First-principles data

ZnCu2O4 in R3m (calculated at 300 K) was studied in r2SCAN, where its median free path (heat carriers) equals 110 nm, its median speed (heat carriers) equals 3.2 km/s and its median lifetime (heat carriers) equals 28 ps.
Th2NaRb3S6 in C2/m (calculated at 300 K) was studied in r²SCAN+rVV10, where its median free path (heat carriers) equals 23 nm, its median speed (heat carriers) equals 1.8 km/s and its median lifetime (heat carriers) equals 11 ps.
GePS in Pnna (calculated at 600 K) was studied in r²SCAN+rVV10, where its median free path (heat carriers) equals 30 nm, its median speed (heat carriers) equals 2.6 km/s and its median lifetime (heat carriers) equals 11 ps.
Within r2SCAN, Sr2MgB2O6 in C2/m (calculated at 300 K) is found to have a median free path (heat carriers) of 20 nm, a median speed (heat carriers) of 3.2 km/s and a median lifetime (heat carriers) of 4.8 ps.
Within r²SCAN+rVV10, KMgBi in P4/nmm (at 300 K) is found to have a median free path (heat carriers) of 38 nm, a median speed (heat carriers) of 1.6 km/s and a median lifetime (heat carriers) of 22 ps.
Within r²SCAN+rVV10, YSbS3 in P21/m (at 300 K) is found to have a median free path (heat carriers) of 36 nm, a median speed (heat carriers) of 2.4 km/s and a median lifetime (heat carriers) of 14 ps.
Within r²SCAN+rVV10, Ba2CaBi2 in Cmc21 (at 600 K) is found to have a median free path (heat carriers) of 9.7 nm, a median speed (heat carriers) of 1.3 km/s and a median lifetime (heat carriers) of 7.2 ps.
Within r2SCAN, Ba3ScIrO6 in R-3c (at 300 K) is found to have a median free path (heat carriers) of 32 nm, a median speed (heat carriers) of 2.6 km/s and a median lifetime (heat carriers) of 13 ps.